Simulation summary

1. V3Te (#223): r2SCAN DOS(EF) 0.61 per eV per atom